rhombohedral Cu6Zn3As4S12 (R3), cobalt incorporated on the zinc sublattice (CoZn) / r2SCAN with HSE06 band edges (remark: further charges may be stable) / unpaired electrons (charge 0) 3 / unpaired electrons (charge -1) 2